First-principles data

r2SCAN+rVV10 predicts that Bi2ZnCaSr (#36) (for T = 600 K) has a frequency at 50% cumulative lattice thermal conductivity of 31 cm^-1 and a frequency at 90% cumulative lattice thermal conductivity of 128 cm^-1. r2SCAN predicts that BeCdO2 (#122) (for T = 600 K) has a frequency at 50% cumulative lattice thermal conductivity of 56 cm^-1 and a frequency at 90% cumulative lattice thermal conductivity of 428 cm^-1. r2SCAN predicts that BOYS (#148) (for T = 300 K) has a frequency at 50% cumulative lattice thermal conductivity of 44 cm^-1 and a frequency at 90% cumulative lattice thermal conductivity of 209 cm^-1. r2SCAN gives CrB-type nickel monoboride (for T = 600 K) a frequency at 50% cumulative lattice thermal conductivity of 121 cm^-1 and a frequency at 90% cumulative lattice thermal conductivity of 217 cm^-1. r2SCAN+rVV10 predicts that Sn2Bi2Te5 (#164) (for T = 300 K) has a frequency at 50% cumulative lattice thermal conductivity of 38 cm^-1 and a frequency at 90% cumulative lattice thermal conductivity of 63 cm^-1. r2SCAN+rVV10 predicts that diindium triselenide (#167) (for T = 600 K) has a frequency at 50% cumulative lattice thermal conductivity of 36 cm^-1 and a frequency at 90% cumulative lattice thermal conductivity of 108 cm^-1. r2SCAN+rVV10 gives CrMnRb2S4 (#70) (for T = 300 K) a frequency at 50% cumulative lattice thermal conductivity of 60 cm^-1 and a frequency at 90% cumulative lattice thermal conductivity of 181 cm^-1. r2SCAN gives MgZnF4 (Pnc2) (at 600 K) a frequency at 50% cumulative lattice thermal conductivity of 77 cm^-1 and a frequency at 90% cumulative lattice thermal conductivity of 234 cm^-1. r2SCAN+rVV10 gives Ba2MgBiSb (Cmc21) (at 300 K) a frequency at 50% cumulative lattice thermal conductivity of 28 cm^-1 and a frequency at 90% cumulative lattice thermal conductivity of 71 cm^-1. r2SCAN+U gives PdFe2O5 (#15) (for T = 600 K) a frequency at 50% cumulative lattice thermal conductivity of 74 cm^-1 and a frequency at 90% cumulative lattice thermal conductivity of 221 cm^-1. r2SCAN gives Ca2BN2F (#62) (for T = 300 K) a frequency at 50% cumulative lattice thermal conductivity of 84 cm^-1 and a frequency at 90% cumulative lattice thermal conductivity of 197 cm^-1. r2SCAN+rVV10 predicts that Ca6TeSe5 (#12) (for T = 600 K) has a frequency at 50% cumulative lattice thermal conductivity of 54 cm^-1 and a frequency at 90% cumulative lattice thermal conductivity of 119 cm^-1. r2SCAN+rVV10 predicts that Nb3SeBr7 (#156) (for T = 600 K) has a frequency at 50% cumulative lattice thermal conductivity of 37 cm^-1 and a frequency at 90% cumulative lattice thermal conductivity of 77 cm^-1. r2SCAN+U predicts that VSrO3 (#2) (for T = 600 K) has a frequency at 50% cumulative lattice thermal conductivity of 73 cm^-1 and a frequency at 90% cumulative lattice thermal conductivity of 569 cm^-1. r2SCAN predicts that LiEu2CN2I3 (#227) (for T = 300 K) has a frequency at 50% cumulative lattice thermal conductivity of 29 cm^-1 and a frequency at 90% cumulative lattice thermal conductivity of 82 cm^-1. r2SCAN+rVV10 gives tetraindium triselenide (#58) (for T = 300 K) a frequency at 50% cumulative lattice thermal conductivity of 22 cm^-1 and a frequency at 90% cumulative lattice thermal conductivity of 68 cm^-1. r2SCAN gives dicalcium cuprate (#71) (for T = 600 K) a frequency at 50% cumulative lattice thermal conductivity of 112 cm^-1 and a frequency at 90% cumulative lattice thermal conductivity of 292 cm^-1. r2SCAN predicts that Ba2Ge (#62) (for T = 600 K) has a frequency at 50% cumulative lattice thermal conductivity of 25 cm^-1 and a frequency at 90% cumulative lattice thermal conductivity of 85 cm^-1. r2SCAN+rVV10 gives AlGaMgTe3Se (#1) (for T = 300 K) a frequency at 50% cumulative lattice thermal conductivity of 34 cm^-1 and a frequency at 90% cumulative lattice thermal conductivity of 73 cm^-1. r2SCAN gives BaB4Se7 (#31) (for T = 600 K) a frequency at 50% cumulative lattice thermal conductivity of 46 cm^-1 and a frequency at 90% cumulative lattice thermal conductivity of 189 cm^-1. r2SCAN predicts that MnMgCu2S4 (#121) (for T = 300 K) has a frequency at 50% cumulative lattice thermal conductivity of 44 cm^-1 and a frequency at 90% cumulative lattice thermal conductivity of 91 cm^-1. r2SCAN predicts that GaScO3 (#148) (for T = 600 K) has a frequency at 50% cumulative lattice thermal conductivity of 85 cm^-1 and a frequency at 90% cumulative lattice thermal conductivity of 245 cm^-1. r2SCAN gives NbTaLi2O6 (#146) (for T = 300 K) a frequency at 50% cumulative lattice thermal conductivity of 75 cm^-1 and a frequency at 90% cumulative lattice thermal conductivity of 186 cm^-1. r2SCAN+rVV10 predicts that chromium thiophosphate (#12) (for T = 600 K) has a frequency at 50% cumulative lattice thermal conductivity of 54 cm^-1 and a frequency at 90% cumulative lattice thermal conductivity of 151 cm^-1. r2SCAN+rVV10 predicts that MnPS4 (#12) (for T = 600 K) has a frequency at 50% cumulative lattice thermal conductivity of 92 cm^-1 and a frequency at 90% cumulative lattice thermal conductivity of 213 cm^-1. r2SCAN predicts that V2O3(SeO4)2 (C2/c) (at 300 K) has a frequency at 50% cumulative lattice thermal conductivity of 49 cm^-1 and a frequency at 90% cumulative lattice thermal conductivity of 169 cm^-1. r2SCAN+rVV10 predicts that OsY4Br4 (#15) (for T = 600 K) has a frequency at 50% cumulative lattice thermal conductivity of 33 cm^-1 and a frequency at 90% cumulative lattice thermal conductivity of 104 cm^-1. r2SCAN gives spinel CdCr2Se4 (Fd-3m) (at 600 K) a frequency at 50% cumulative lattice thermal conductivity of 39 cm^-1 and a frequency at 90% cumulative lattice thermal conductivity of 108 cm^-1. r2SCAN+U gives RhCoSr3O6 (#15) (for T = 300 K) a frequency at 50% cumulative lattice thermal conductivity of 64 cm^-1 and a frequency at 90% cumulative lattice thermal conductivity of 185 cm^-1. r2SCAN gives Sc4SeS5 (#12) (for T = 600 K) a frequency at 50% cumulative lattice thermal conductivity of 66 cm^-1 and a frequency at 90% cumulative lattice thermal conductivity of 172 cm^-1. r2SCAN+rVV10 predicts that CrCu2Se4 (#121) (for T = 600 K) has a frequency at 50% cumulative lattice thermal conductivity of 41 cm^-1 and a frequency at 90% cumulative lattice thermal conductivity of 99 cm^-1. r2SCAN gives potassium zinc pyrophosphate (#136) (for T = 300 K) a frequency at 50% cumulative lattice thermal conductivity of 47 cm^-1 and a frequency at 90% cumulative lattice thermal conductivity of 149 cm^-1.